Simulation summary

| formula | symmetry | theory | formation energy [eV per atom] |
|---|---|---|---|
| Ba2CuO4Pd | Pmma, #51 | r2SCAN+rVV10 | -1.8 |